First-principles data

Within r2SCAN+D4, spessartine (Mn3Al2Si3O12) is found to have a volume of the conventional unit cell (160 atoms) of 1554 Å³.
Within r²SCAN, Al2AsBi (R3m) is found to have a unit cell volume (hexagonal axes, Z = 3) of 328.7 Å³ and a volume per atom of 27.39 Å³.
Within r²SCAN, Y3NiSi3 (C2/m) is found to have a unit-cell volume of 552.2 Å³, a number of atoms in the cell of 28 and a volume per atom of 19.72 Å³.
Within r²SCAN, NiRhZn (P-3m1) is found to have a volume of the conventional unit cell (6 atoms) of 75.06 Å³.
Within r²SCAN, K2ZnTe2 (I4/mmm) is found to have a volume of the unit cell of 623.6 Å³ and a number of formula units Z of 2.
Within DFT-LDA, Tl4BiSb3 (I4/mmm) is found to have a unit cell volume (16 atoms) of 453.2 Å³.
Within PET-OMAD-S (machine-learned potential), Ag2Cu3 (P4/mmm) is found to have a cell volume V of 134.8 Å³ and a number of atoms in the cell of 10.
TaMo (Pm-3m) was studied in EAM (force field), where its conventional cell volume equals 33.45 Å³ and its number of formula units Z equals 1.
Within PET-OMat-S (machine-learned potential), Sc6MgZnN2 (R32) (remark: doubtful) is found to have a unit cell volume (hexagonal axes) of 535.0 Å³, a number of formula units Z of 3 and a volume per atom of 17.83 Å³.
Within r²SCAN, Ti3MoIn2 (Cmmm) is found to have a unit cell volume of 427.0 Å³ and a number of atoms in the cell of 24.
Within GGA-PBE, In3PAs2 (P3m1) is found to have a cell volume (6 atoms) of 171.3 Å³.
Within PET-OMAD-S (machine-learned potential), SnGeSe2 (R3m) is found to have a volume of the unit cell (hexagonal axes) of 287.2 Å³ and a number of formula units Z of 3.
HfIrRhIn (I-4m2) was studied in DFT-LDA, where its conventional cell volume equals 129.1 Å³ and its number of formula units Z equals 2.
ZrTiPt10 (C2/m) was studied in EAM (force field), where its unit-cell volume equals 381.6 Å³ and its number of formula units Z equals 2.
Within r²SCAN, Sc2NiGa (P4/mmm) is found to have a cell volume (Z = 1) of 68.82 Å³.
NiCu (Amm2) was studied in GGA-PBEsol, where its conventional cell volume (Z = 6) equals 129.7 Å³ and its volume per atom equals 10.81 Å³.
Within HSE, MgInZr8Cu2 (I4/mmm) is found to have a unit cell volume of 507.1 Å³ and a number of formula units Z of 2.
Within r²SCAN, Ti4Nb2CN5 (C2/m) is found to have a unit cell volume of 240.4 Å³ and a number of atoms in the cell of 24.
Within r²SCAN, CrB-type strontium monosilicide (Cmcm) is found to have a cell volume (Z = 4) of 221.4 Å³ and a volume per atom of 27.68 Å³.
PbGeSiO6 (P2) was studied in SevenNet-l3i5 (machine-learned potential), where its cell volume (9 atoms) equals 165.1 Å³ and its volume per atom equals 18.34 Å³.
Within GGA-PBEsol, Au3PS4 (I-42m) is found to have a volume of the conventional unit cell of 327.1 Å³ and a number of atoms in the cell of 16.
Within r2SCAN+U, Ca3PdV4(PO4)8 (C2/m) is found to have a cell volume of 1129 Å³ and a number of atoms in the cell of 96.
VRh7 (Fm-3m) was studied in vdW-DF-cx, where its unit cell volume (Z = 4) equals 433.3 Å³.
Nd3MnBi5 (P6_3/mcm) was studied in r2SCAN+rVV10, where its unit cell volume equals 516.1 Å³ and its number of atoms in the cell equals 18.
BaAuBi (I4_1md) was studied in r2SCAN+rVV10, where its cell volume equals 392.8 Å³ and its number of atoms in the cell equals 12.
Within r2SCAN+rVV10, cubic perovskite CaHfO3 (Pm-3m) is found to have a conventional cell volume (Z = 1) of 67.55 Å³.
AgCr2F7 (Imma) was studied in r²SCAN, where its volume of the unit cell equals 564.4 Å³, its number of atoms in the cell equals 40 and its volume per atom equals 14.11 Å³.
Within GGA-PBEsol, T′-phase Eu2CuO4 is found to have a volume of the conventional unit cell of 176.6 Å³ and a number of atoms in the cell of 14.
Within GGA-PBE, Si(TeO3)2 (P2_1/c) is found to have a cell volume of 249.7 Å³ and a number of formula units Z of 2.
Within HSE06+D3, RbSrSb (Pnma) is found to have a unit-cell volume of 469.6 Å³ and a number of formula units Z of 4.
Within SevenNet-0 (machine-learned potential), BaCuSn (C2/m) (remark: doubtful: it relaxed to a cell whose proportions differ from the given one's by over 8%) is found to have a unit-cell volume (12 atoms) of 342.3 Å³.
paraelectric barium monoaluminate was studied in PET-OMAD-S (machine-learned potential), where its conventional cell volume equals 207.9 Å³ and its number of formula units Z equals 2.